We ran r²SCAN+rVV10 on the (100) surface of In2AsP (P-4m2) (ending in InP over InAs, from the bulk band edges) and found that its surface ionization energy is 5.22 eV.
When Au₃CsTe₂ (P3̄m1) is calculated with r²SCAN+rVV10 shifted to the HSE06 gap, the ordinary refractive index at 589 nm is 2.95 and the refractive index nc at 589 nm is 3.04.
We ran DFT-r2SCAN on YGe on Ge(110) and found that its interface energy E_int is 0.74 J m-2.
We ran r²SCAN+rVV10 on ordered La₂PTe₀.₅S₀.₅ (P2/m) and found that its unscreened Drude ħω_p is 3.58 eV, its lowest unscreened intraband plasma energy over electric-field directions is 3.26 eV, its lowest plasmon energy is 1.48 eV, its width of the transparent region above the plasmon frequency is 0.49 eV, its αs (opaque sample) is 61 % and its T_vis of a 10 nm film is 68 %.
We ran DFT-r2SCAN on Al₁₂AuSc₄ (Im3̄m) and found that its CIE 1976 lightness is 84, its color coordinate a* is -1, its CIE 1976 b* coordinate is 8 and its CIELAB chroma is 8.
When GeVTe4 (Cmc21) is calculated with r²SCAN+rVV10, the net spin moment is 0.00 μB per atom.
When a cadmium-on-indium substitution in In₃AuRh₂Y₃ (P6̄2m) (doped with 16.7% cadmium) is calculated with DFT-PBEsol, the density of electronic states g(E) within roughly 0.4 eV on either side of the Fermi level is 0.600 states/eV per atom.
When vanadium(IV) chloride (P1̄) is calculated with r²SCAN+U+rVV10, the stiffness coefficient c44 is 5.4 GPa, the stiffness coefficient c55 is 5.6 GPa, the stiffness coefficient c66 is 5.8 GPa, the stiffness coefficient c14 is 1.1 GPa, the stiffness coefficient c15 is -0.4 GPa and the stiffness coefficient c16 is -0.3 GPa.
We ran DFT-r2SCAN on IrMnCrSi (F4̄3m) and found that its reflectance at 450 nm is 48 %, its reflectance at 550 nm is 48 %, its reflectance at 633 nm is 46 % and its reflectance at 650 nm is 46 %.
We ran SevenNet-l3i5 (machine-learned potential) on AlRu₃Ti₂ (P4/mmm) (+3.6% biaxial (001) strain at constant perpendicular cell length) and found that its elastic strain energy is 59.84 meV atom⁻¹ and its mean in-plane normal stress in the tension-positive convention is 16.93 GPa.
When Ni₂BiYO₆ (R3) is calculated with r²SCAN+U, the VB effective density of states at room temperature is 8.3e+20 per cm³, the energy separation to the next valence band of the same spin is 0.10 eV and the magnitude of the VBM offset between spin channels is 0.06 eV.
We ran DFT-HSE06 on Ni substituting for Pd (next to 12 Cu) in Pd3Cu7 (P-1) (1 in 9) and found that its density of electronic states g(E) within roughly 0.4 eV on either side of the Fermi level is 0.229 states/eV per atom.
When P21/c Ba3As14(011) on P63mc CdS(10-10) is calculated with r²SCAN+rVV10 with HSE06 band edges, the VBM of Ba₃As₁₄ relative to CdS is 1.38 eV and the CBM of Ba₃As₁₄ relative to CdS is 0.95 eV.
When Se vacancy in Sb3AsSe6 (P21/m) (site 2e at 0.03 0.25 0.88, in the growth that favours it most) is calculated with r²SCAN+rVV10 with HSE06 band edges (remark: further charges may be stable), the E_form (EF at midgap) is 0.83 eV.
When V₃LaSb₄ (Cm) is calculated with DFT-r2SCAN, the volumetric mass density is 7.28 g cm⁻³, the decomposition energy ΔEd (compound minus competing phases) is 88 meV atom⁻¹, the cohesive energy of the solid is 4.02 eV per atom and the DOS at the Fermi level is 0.47 per eV per atom.
We ran HSE06+D3 on an isolated sheet of ordered InSe₀.₇₅S₀.₂₅ (P2/m) (1-layer slab) and found that its electron effective mass m* is 0.20 m_0.
When In0.875Al0.125As/InAs0.125P0.875 on InAs0.125P0.875(110) is calculated with HSE06 with spin–orbit coupling, the CBM of InAs₀.₁₂₅P₀.₈₇₅ relative to In₀.₈₇₅Al₀.₁₂₅As is 0.167 eV, the VBM of In₀.₈₇₅Al₀.₁₂₅As relative to InAs₀.₁₂₅P₀.₈₇₅ is 0.440 eV, the theoretical energy gap of In₀.₈₇₅Al₀.₁₂₅As is 0.620 eV and the theoretical energy gap of InAs₀.₁₂₅P₀.₈₇₅ is 1.227 eV.
We ran r²SCAN+rVV10 on AuFr₃Cl₂ (Immm) and found that its hole effective mass along the b axis is 0.40 m_0 and its m*h,a is 2.5 m_0.
When Sb₂OTe₂ (C2/m) is calculated with HSE06 with spin–orbit coupling, the S_undoped(300 K) with DOS scattering is -302 uV/K, the S_undoped(600 K) with DOS scattering is -286 uV/K and the S_undoped(900 K) with DOS scattering is -258 uV/K.
When GaNi₆B₂ (Immm) is calculated with DFT-r2SCAN, the nickel 3d density of states at the Fermi energy per eV per nickel atom is 0.45, the gallium 4s density of states at the Fermi energy per eV per gallium atom is 0.036, the gallium 4p density of states at the Fermi energy per eV per gallium atom is 0.19 and the boron 2p density of states at the Fermi energy per eV per boron atom is 0.20.
When Fe₃HoB₂ (P6/mmm) is calculated with DFT (LDA), the spin polarisation near the Fermi level is -69.48 % and the highest spin moment of any atom is 3.664 Bohr magnetons.
When Sn₂Ni₂SrO₇ (I4/mmm) is calculated with r²SCAN+U, the energy above the convex hull is 73 meV atom⁻¹, the volumetric mass density is 6.44 g cm⁻³ and the formation energy with SOC is -1.897 eV per atom.
We ran DFT-r2SCAN on CaB₂S₄ (P2₁/c) and found that its stiffness coefficient c11 is 99.4 GPa, its stiffness coefficient c12 is 30.3 GPa, its stiffness coefficient c13 is 31.0 GPa, its stiffness coefficient c22 is 101 GPa, its stiffness coefficient c23 is 24.4 GPa and its stiffness coefficient c33 is 102 GPa.
We ran DFT-r2SCAN on BiLiBr₄ (P2/c) and found that its net spin moment is 0.00 μB per atom.
We ran r²SCAN+rVV10 on P-3m1 La2O3(0001) on Pm-3m LaAlO3(110) and found that its work of separation is 1.65 J m-2, its minimum interfacial distance is 1.86 angstrom and its interfacial dipole is -0.859 eV.
We ran BEEF-vdW on strontium metatantalate (C2/m) (biaxially strained by +1.5% in the (100) plane) and found that its electron effective mass m* is 1.23 m_0.
We ran r²SCAN+U on Mo₁₆NiMg₇O₃₂ (Cmm2) and found that its bulk elastic modulus is 158 GPa.
We ran DFT-r2SCAN on HgDy₄ (I4/mmm) and found that its volumetric mass density is 9.73 g cm⁻³ and its DOS at the Fermi level is 0.74 per eV per atom.
We ran PET-OMat-S (machine-learned potential) on AuMnHf₂ (P4/mmm) and found that its lowest ω_opt(Γ) (< 0 if imaginary) is 75.43 cm-1.
We ran r²SCAN with spin–orbit coupling on conduction electrons in bromine mononitrate (P2₁2₁2₁) and found that its maximum PF/τ at room temperature is 36 ×10¹⁰ W/(m K² s), its maximum PF/τ at 600 K is 95 ×10¹⁰ W/(m K² s) and its maximum PF/τ at 900 K is 130 ×10¹⁰ W/(m K² s).
When Ca2Eu2P2O (I4/mmm) is calculated with DFT-HSE06, the theoretical VBM–CBM gap is 0.68 eV.
When BiLuO₃ (Pnma) is calculated with DFT-r2SCAN, the Lu-site Vzz is 5.89 ×10²¹ V/m², the lutetium electric field gradient (EFG) asymmetry parameter is 0.71, the Lu quadrupolar coupling constant CQ (absolute value) is 497 MHz, the highest nuclear quadrupole resonance frequency of lutetium is 101 MHz, the Bi-site Vzz is 17.3 ×10²¹ V/m² and the bismuth electric field gradient (EFG) asymmetry parameter is 0.22.